At the SevenNet-0 (machine-learned potential) level, Ti2Nb2NiCu3 in Pmm2 shows a cell volume (Z = 1) of 116.1 Å³. According to PET-OMAD-S (machine-learned potential), Ta3Ge2Si in P-3m1 has a cell volume (Z = 1) of 103.6 Å³. At the r²SCAN level, perovskite NaMgF3 in Pnma shows a cell volume of 219.7 Å³, a number of atoms in the cell of 20 and a volume per atom of 10.98 Å³. According to r²SCAN, Rh5Be4Ge in C2/m has a cell volume of 224.6 Å³, a number of atoms in the cell of 20 and a volume per atom of 11.23 Å³. At the r²SCAN level, Be2GeON2 in Cmc2_1 shows a cell volume (Z = 4) of 203.5 Å³. According to r2SCAN+rVV10, Mn4CN in I-4m2 has a cell volume (Z = 2) of 136.4 Å³ and a volume per atom of 11.37 Å³. According to vdW-DF2, Zn3S2Se in Cm has a cell volume (Z = 4) of 562.1 Å³ and a volume per atom of 23.42 Å³. At the HISS level, Pu in Fddd (remark: doubtful: it relaxed to a cell whose proportions differ from the given one's by over 8%) shows a cell volume of 137.2 Å³ and a number of atoms in the cell of 8. According to GGA-PBEsol, Cd2BeS3 in P3m1 has a cell volume (Z = 1) of 126.4 Å³. At the GGA-PBEsol level, KBrCl2 in P6_3/mmc shows a cell volume of 317.0 Å³, a number of formula units Z of 2 and a volume per atom of 39.63 Å³. According to MACE-MPA-0 (machine-learned potential), Ti2Mn2VNiAl2 in P-4m2 has a cell volume (Z = 1) of 106.6 Å³. According to revPBE, wurtzite InP in P63mc has a cell volume of 108.6 Å³ and a number of atoms in the cell of 4.